Simulation summary

Crystal & Space group & Theory & Long-wavelength limit of the optical refractive index n$_∞$ & Optical permittivity ε$_{opt}$ & Real part of the complex refractive index at 589 nm & Birefringence Δn at long wavelengths & Birefringence at 589 nm & Direct optical absorption onset E$_{onset}$ at 1 μm⁻¹ [eV] \\
\hline
rhombohedral UY$_3$K$_3$Se$_8$ & #166 & r2SCAN+rVV10 shifted to the HSE06 gap & 2.15 & 4.63 & 2.25 & 0.152 & 0.200 & 2.65 \\